Simulation summary

| formula | space group | method | result |
|---|---|---|---|
| MoAs2 | Fd-3m | rev-vdW-DF2 | volume of the conventional unit cell 1290 Å³; number of atoms in the cell 24; volume per atom 53.76 Å³ |
| ordered HgSe0.5Te0.5 | R3m, rhombohedral | Stillinger-Weber (force field) | volume of the conventional unit cell (hexagonal axes) 370.0 Å³; number of atoms in the cell 12 |
| GaPt2Ti2Sb | I-42d, tetragonal | LDA | unit cell volume 436.7 Å³; number of atoms in the cell 24 |
| TiPbO2Te | P4mm, tetragonal | RPBE | conventional cell volume 102.7 Å³; number of atoms in the cell 5 |
| Ag2CuY3 | P4/mmm, tetragonal | vdW-DF3-opt1 | volume of the conventional unit cell 132.1 Å³; number of atoms in the cell 6 |
| Hf2SSe3 | P3m1 | LDA | unit cell volume (6 atoms) 135.7 Å³; volume per atom 22.62 Å³ |
| SrSiN2 | P21/c, monoclinic | HSE06 | unit cell volume (16 atoms) 220.0 Å³ |
| Zn4Cd3Te7 | R3m, rhombohedral | r²SCAN | unit cell volume (hexagonal axes) 1317 Å³; number of atoms in the cell 42; volume per atom 31.36 Å³ |
| Rh2BaGeAs | I4mm, tetragonal | r²SCAN | cell volume 216.3 Å³; number of atoms in the cell 10; volume per atom 21.63 Å³ |
| ordered BaSn2Te2.5Se0.5 | P-3m1, trigonal | r2SCAN+rVV10 | volume of the unit cell (12 atoms) 412.2 Å³; volume per atom 34.35 Å³ |
| diamond-cubic Ge | Fd-3m | r²SCAN | volume of the conventional unit cell 183.4 Å³; number of atoms in the cell 8 |
| SnO2 | P42/nmc, tetragonal | optB88-vdW | unit-cell volume (Z = 2) 73.04 Å³ |
| B3 BeS | - | WC | cell volume V 113.9 Å³; number of formula units Z 4 |
| In2Al2As3Bi | Amm2, orthorhombic | r²SCAN | conventional cell volume 443.4 Å³; number of atoms in the cell 16 |
| NiAsO4 | I41md, tetragonal | r2SCANh | volume of the unit cell (24 atoms) 221.0 Å³ |
| SnNi5 | R32, rhombohedral | r²SCAN | cell volume V (hexagonal axes, 18 atoms) 213.4 Å³ |
| defect chalcopyrite Ga2ZnTe4 | I-4, tetragonal | PBEsol | unit cell volume 414.3 Å³; number of atoms in the cell 14 |
| C6H18CoHgN4S5Sb2 | P-1, triclinic | r2SCAN+rVV10 | conventional cell volume 854.7 Å³; number of formula units Z 2 |
| Cs2GeBr3Cl2I | Cm, monoclinic | HSE06 | cell volume V (18 atoms) 672.1 Å³; volume per atom 37.34 Å³ |
| InZnPtTi | F-43m, cubic | optB88-vdW | unit cell volume (Z = 4) 270.1 Å³ |
| PtPd2NiSi4 | Pm | MACE-MPA-0 (machine-learned potential) | unit cell volume (8 atoms) 113.9 Å³ |
| Pd2Fe3 | I4/mmm, tetragonal | r²SCAN | volume of the conventional unit cell 133.1 Å³; number of formula units Z 2 |
| MoSr2CdO5 | Immm, orthorhombic | vdW-DF2 | conventional cell volume 308.7 Å³; number of formula units Z 2; volume per atom 17.15 Å³ |
| Ti8ScN9 | I4/mmm, tetragonal | r²SCAN | cell volume V (36 atoms) 347.8 Å³ |
| BaSr4N2S2 | C2/m | SevenNet-0+D3(BJ) (machine-learned potential) | volume of the unit cell 463.6 Å³; number of atoms in the cell 18 |
| ordered InP0.8Sb0.2 | Cm, monoclinic | GFN1-xTB (tight binding) | volume of the conventional unit cell 556.7 Å³; number of atoms in the cell 20 |
| W3B2 | P4/mbm, tetragonal | r2SCAN+SOC | conventional cell volume 114.7 Å³; number of formula units Z 2; volume per atom 11.47 Å³ |
| MoHfSr2O6 | Fm-3m, cubic | SevenNet-0 (machine-learned potential) | cell volume V 555.5 Å³; number of formula units Z 4 |
| rock-salt BaTe | - | rSCAN | unit cell volume (8 atoms) 352.4 Å³; volume per atom 44.04 Å³ |
| ordered Sn0.25Si0.25Ge0.5 | P3m1, trigonal | PET-OMat-S (machine-learned potential) | conventional cell volume (4 atoms) 103.2 Å³ |
| Ti2ZrSr3O9 | P4/mmm, tetragonal | PBE | unit cell volume (15 atoms) 197.4 Å³ |
| NiIn2 | I4/mcm | r²SCAN | unit cell volume 223.6 Å³; number of formula units Z 4 |